tetragonal Au1 Si2 Y2(100) surface (P4/mbm), 13.6 Å film / hybrid DFT (HSE06) / density of states within about 0.2 eV of the Fermi level: 0.342 states/eV per atom
monoclinic Au4 Pd1 Sc1 (C2/m) / r2SCAN+D3(BJ)-ATM / density of states within about 0.2 eV of the Fermi level: 0.420 states/eV per atom
tetragonal C4 Hf1 O1 Zr4 (I4/mmm) / DFT-LDA / density of states within about 0.2 eV of the Fermi level: 0.192 states/eV per atom
Sn2TiSe4Te2 (C2/m), at 3 GPa / optB86b-vdW / density of states within about 0.2 eV of the Fermi level: 0.416 states/eV per atom